| crystal | symmetry | method | result |
|---|---|---|---|
| PtCOI2 | No. 15 | r²SCAN+rVV10 | unit cell volume 1133 Å³; number of formula units Z 8; volume per atom 28.32 Å³ |
| platinum telluride (PtTe) | No. 131 | r²SCAN+rVV10 | unit cell volume (Z = 2) 104.6 Å³ |